Computed values

We ran r²SCAN on CaO8Sb2Sn (C2/m, no. 12) and found that its ⟨d⟩ from the Sb site to its 4 NNs is 1.983 angstrom.